DFT results

Task: estimate the r2SCAN+rVV10 result for monoclinic RbHBrCl (space group Cm).
Answer: distance to the next valence band 0.00 eV

Task: estimate the r2SCAN+SOC result for a neutral C_{i} center in cubic WPt12 (space group Im-3) (26 atoms per supercell).
Answer: density of states within about 0.4 eV of the Fermi level 0.873 states/eV per atom

Q: What does DFT-HSE06 give for a neutral B interstitial in Zr2PdGe2 (space group P4/mbm) (30-atom cell, from the pure elements) (remark: doubtful: it includes the strain energy of another functional's geometry)?
A: The formation energy is 0.0 eV.

Q: What does DFT-r2SCAN give for La12MgGe5 (space group Immm)?
A: The volume is 32 Å³/atom.

Task: estimate the DFT-r2SCAN result for monoclinic CuGe2As3(010) (space group Cc).
Answer: adsorption energy of whole H2O in r2SCAN -0.66 eV

Task: estimate the r2SCAN+U+rVV10 result for rhombohedral LiV3I8 (space group R-3m).
Answer: formation energy -0.8 eV/atom

Q: What does DFT-HSE06 give for a Bi_{Si} center in hexagonal Sc5Si3 (space group P63/mcm) (1-in-12 replacement) (remark: doubtful: it includes the strain energy of another functional's geometry)?
A: The substitution energy is 0.5 eV.

Task: estimate the DFT-r2SCAN result for monoclinic Tm2Ta2C3 (space group C2/m).
Answer: shear modulus 126 GPa and Young's modulus 303 GPa